Calculated properties

Q: What does DFT (r2SCAN) give for Al₄Pd₂YBa (Amm2)?
A: The electric field gradient V_zz at Ba is -8.78 ×10²¹ V/m², the electric field gradient asymmetry η at the barium nucleus is 0.62, the Ba NQCC (absolute value) is 50.1 MHz, the highest-frequency Ba NQR line is 26.6 MHz, the electric field gradient V_zz at Y is -9.06 ×10²¹ V/m² and the electric field gradient asymmetry η at the yttrium nucleus is 0.85.

Task: estimate the DFT (r2SCAN) result for ScY₂La₃ (Cmmm).
Answer: electric field gradient V_zz at Y 1.77 ×10²¹ V/m², electric field gradient asymmetry η at the yttrium nucleus 0.20, electric field gradient V_zz at Sc 0.92 ×10²¹ V/m², electric field gradient asymmetry η at the scandium nucleus 0.21, Sc NQCC (absolute value) 4.89 MHz and highest-frequency Sc NQR line 1.04 MHz

Task: estimate the DFT (r2SCAN) result for ordered Ba₀.₂₅Ca₀.₇₅F₂ (Pm-3m).
Answer: electric field gradient V_zz at Ba 0.00 ×10²¹ V/m², electric field gradient V_zz at Ca -1.70 ×10²¹ V/m², electric field gradient asymmetry η at the calcium nucleus 0.00, Ca NQCC (absolute value) 1.68 MHz, highest-frequency Ca NQR line 0.359 MHz and electric field gradient V_zz at F -2.30 ×10²¹ V/m²

Q: What does r2SCAN+rVV10 give for La₆P₃SeS₂ (C2/m)?
A: The electric field gradient V_zz at Se is -1.34 ×10²¹ V/m², the electric field gradient asymmetry η at the selenium nucleus is 0.41, the electric field gradient V_zz at S is -0.50 ×10²¹ V/m², the electric field gradient asymmetry η at the sulfur nucleus is 0.20, the S NQCC (absolute value) is 0.841 MHz and the highest-frequency S NQR line is 0.423 MHz.

Task: estimate the DFT (r2SCAN) result for L12 trititanium aluminide (Pm-3m).
Answer: electric field gradient V_zz at Ti -2.14 ×10²¹ V/m², electric field gradient asymmetry η at the titanium nucleus 0.00, Ti NQCC (absolute value) 12.8 MHz, highest-frequency Ti NQR line 2.74 MHz, electric field gradient V_zz at Al -0.13 ×10²¹ V/m² and electric field gradient asymmetry η at the aluminum nucleus 0.00

Q: What does DFT (r2SCAN) give for PbBiO(AsO4) (C2/m)?
A: The electric field gradient V_zz at As is -3.79 ×10²¹ V/m², the electric field gradient asymmetry η at the arsenic nucleus is 0.06, the As NQCC (absolute value) is 28.5 MHz and the highest-frequency As NQR line is 14.3 MHz.

Q: What does DFT (r2SCAN) give for In₂Sr₆O (Fm-3m)?
A: The electric field gradient V_zz at Sr is -0.14 ×10²¹ V/m², the electric field gradient asymmetry η at the strontium nucleus is 0.00, the Sr NQCC (absolute value) is 1.01 MHz, the highest-frequency Sr NQR line is 0.168 MHz, the electric field gradient V_zz at In is 0.00 ×10²¹ V/m² and the electric field gradient V_zz at O is 0.00 ×10²¹ V/m².

Task: estimate the DFT (r2SCAN) result for PbSiF₆ (lead fluorosilicate) (R-3m).
Answer: electric field gradient V_zz at Pb -3.12 ×10²¹ V/m², electric field gradient asymmetry η at the lead nucleus 0.00, electric field gradient V_zz at Si -0.27 ×10²¹ V/m², electric field gradient asymmetry η at the silicon nucleus 0.00, electric field gradient V_zz at F 11.8 ×10²¹ V/m² and electric field gradient asymmetry η at the fluorine nucleus 0.47

Task: estimate the r2SCAN+rVV10 result for C16H30Al2N2O2 (P-1).
Answer: electric field gradient V_zz at N 5.33 ×10²¹ V/m², electric field gradient asymmetry η at the nitrogen nucleus 0.39, N NQCC (absolute value) 2.63 MHz, highest-frequency N NQR line 2.23 MHz, electric field gradient V_zz at Al 5.22 ×10²¹ V/m² and electric field gradient asymmetry η at the aluminum nucleus 0.83

Q: What does r2SCAN+rVV10 give for C₈H₁₆Au₂N₈Ni (C2/m)?
A: The electric field gradient V_zz at Ni is 6.55 ×10²¹ V/m², the electric field gradient asymmetry η at the nickel nucleus is 0.04, the Ni NQCC (absolute value) is 25.7 MHz and the highest-frequency Ni NQR line is 12.8 MHz.

Task: estimate the DFT (r2SCAN) result for AuNi₃P₈ (R-3).
Answer: electric field gradient V_zz at Ni -2.14 ×10²¹ V/m², electric field gradient asymmetry η at the nickel nucleus 0.32, Ni NQCC (absolute value) 8.38 MHz and highest-frequency Ni NQR line 4.26 MHz

Task: estimate the DFT (r2SCAN) result for β-gold monoselenide (C2/m).
Answer: electric field gradient V_zz at Se 37.7 ×10²¹ V/m² and electric field gradient asymmetry η at the selenium nucleus 0.25

Q: What does DFT (r2SCAN) give for Cd₂Lu (P6/mmm)?
A: The electric field gradient V_zz at Lu is -9.93 ×10²¹ V/m², the electric field gradient asymmetry η at the lutetium nucleus is 0.00, the Lu NQCC (absolute value) is 838 MHz, the highest-frequency Lu NQR line is 180 MHz, the electric field gradient V_zz at Cd is 12.8 ×10²¹ V/m² and the electric field gradient asymmetry η at the cadmium nucleus is 0.00.

Q: What does r2SCAN+rVV10 give for CoEr₆Br₁₀ (P-1)?
A: The electric field gradient V_zz at Co is 10.9 ×10²¹ V/m², the electric field gradient asymmetry η at the cobalt nucleus is 0.07, the Co NQCC (absolute value) is 111 MHz and the highest-frequency Co NQR line is 23.8 MHz.

Task: estimate the DFT (r2SCAN) result for FrBeF3 (Pnma).
Answer: electric field gradient V_zz at Fr 18.4 ×10²¹ V/m², electric field gradient asymmetry η at the francium nucleus 0.39, electric field gradient V_zz at Be -0.35 ×10²¹ V/m², electric field gradient asymmetry η at the beryllium nucleus 0.63, Be NQCC (absolute value) 0.451 MHz and highest-frequency Be NQR line 0.240 MHz

Q: What does r2SCAN+rVV10 give for NpAc₂K₂S₆ (C2/m)?
A: The electric field gradient V_zz at K is -1.08 ×10²¹ V/m², the electric field gradient asymmetry η at the potassium nucleus is 0.13, the K NQCC (absolute value) is 1.58 MHz, the highest-frequency K NQR line is 0.790 MHz, the electric field gradient V_zz at Ac is 20.3 ×10²¹ V/m² and the electric field gradient asymmetry η at the actinium nucleus is 0.10.

Q: What does r2SCAN+rVV10 give for C17H8Br2O3 (C2/c)?
A: The electric field gradient V_zz at Br is 74.4 ×10²¹ V/m², the electric field gradient asymmetry η at the bromine nucleus is 0.09, the Br NQCC (absolute value) is 555 MHz and the highest-frequency Br NQR line is 278 MHz.

Task: estimate the DFT (r2SCAN) result for Bi₂TlO₄Cl (P4/mmm).
Answer: electric field gradient V_zz at Cl 0.60 ×10²¹ V/m², electric field gradient asymmetry η at the chlorine nucleus 0.00, Cl NQCC (absolute value) 1.19 MHz, highest-frequency Cl NQR line 0.596 MHz, electric field gradient V_zz at O -3.44 ×10²¹ V/m² and electric field gradient asymmetry η at the oxygen nucleus 0.77

Q: What does DFT (r2SCAN) give for ordered Mg₃In₀.₈Al₀.₂ (P4/mmm)?
A: The electric field gradient V_zz at Al is -0.01 ×10²¹ V/m².

Q: What does DFT (r2SCAN) give for Pt5Zn4Al (P4/mmm)?
A: The electric field gradient V_zz at Al is -0.86 ×10²¹ V/m², the electric field gradient asymmetry η at the aluminum nucleus is 0.00, the Al NQCC (absolute value) is 3.04 MHz and the highest-frequency Al NQR line is 0.913 MHz.

Task: estimate the DFT (r2SCAN) result for Y2Ru3Ga5 (Ibam).
Answer: electric field gradient V_zz at Y 7.35 ×10²¹ V/m² and electric field gradient asymmetry η at the yttrium nucleus 0.32

Q: What does r2SCAN+rVV10 give for InMgF₃ (C2/m)?
A: The electric field gradient V_zz at Mg is -0.64 ×10²¹ V/m², the electric field gradient asymmetry η at the magnesium nucleus is 0.54, the Mg NQCC (absolute value) is 3.06 MHz, the highest-frequency Mg NQR line is 0.874 MHz, the electric field gradient V_zz at In is -13.9 ×10²¹ V/m² and the electric field gradient asymmetry η at the indium nucleus is 0.06.

Task: estimate the DFT (r2SCAN) result for MnY₂SrN₄ (Cmcm).
Answer: electric field gradient V_zz at Mn 3.95 ×10²¹ V/m², electric field gradient asymmetry η at the manganese nucleus 0.22, Mn NQCC (absolute value) 31.5 MHz and highest-frequency Mn NQR line 9.36 MHz

Task: estimate the r2SCAN+rVV10 result for K₂Sb₄S₇ (C2/c).
Answer: electric field gradient V_zz at K 1.92 ×10²¹ V/m², electric field gradient asymmetry η at the potassium nucleus 0.46, K NQCC (absolute value) 2.80 MHz and highest-frequency K NQR line 1.45 MHz